Calculated properties

According to PET-OMAD-S (machine-learned potential), rhombohedral TaAgCl6 (R-3, no. 148) (remark: without LO-TO splitting) has a top zone-centre optical mode of 366 cm-1.